[r2SCAN] AcN2O6Br (C2/c): field gradient Vzz (Br) = 17.0 ×10²¹ V/m², field gradient's asymmetry (Br) = 0.03, quadrupole coupling size (Br) = 127 MHz, highest NQR line (Br) = 63.3 MHz
[HSE06 with spin–orbit coupling] In3SiF7 (Cm), electrons: Seebeck coefficient at 900 K (doping 1e+18 per cm³) = -658 μV/K, Seebeck coefficient at 900 K (doping 1e+19 per cm³) = -460 μV/K, Seebeck coefficient at 900 K (doping 1e+20 per cm³) = -265 μV/K, Seebeck coefficient at 900 K (doping 1e+21 per cm³) = -99 μV/K
[r²SCAN+rVV10] rock-salt LaAs (Fm-3m): plasma frequency = 0.31 eV, rms Fermi velocity = 2.77 ×10⁵ m/s
[r2SCAN] Au2Pt3Ba(0001) surface (P6/mmm), top layer 3 Pt, then BaAu2: work function = 5.67 eV
[r²SCAN+rVV10] Cs3Ge2Br9 (P3m1): electron mass (in the ab plane) = 0.82 m_e, electron mass (along c) = 0.36 m_e
[HSE06] anatase TiO2, (N_O–H_i) defect complex (remark: shallow levels aren't counted): lowest stable charge = 0 e
[r2SCAN] Pd2RhTi3 (Pmmm) (remark: metallic, and in good metals electrons carry most of the heat): bulk over shear modulus = 3.01, longitudinal sound speed = 5.49 km/s, transverse sound speed = 2.64 km/s, mean sound speed = 2.96 km/s, Debye temperature = 356 K, minimum lattice thermal conductivity = 0.98 W/(m K)
[r²SCAN+rVV10 with HSE06 band edges] YF3(101) covered by CaIn2P2(0001): valence offset (film less substrate) = 6.95 eV, conduction offset (film less substrate) = -2.22 eV
[r²SCAN+rVV10] SnAs2Po4 (R-3m): formation energy = 0.03 eV/atom
[r²SCAN+U] ZrCrSbO6 (P4_2nm): rms displacement along one axis at 298 K (Cr) = 0.055 Å, rms displacement along one axis at 298 K (Zr) = 0.062 Å, rms displacement along one axis at 298 K (Sb) = 0.052 Å, rms displacement along one axis at 298 K (O) = 0.073 Å
[r2SCAN] Ga2ZnCa4 (R-3m): formation energy = -0.34 eV/atom
[PBEsol] Ti2Si (I4/mmm): volume = 14.9 Å³/atom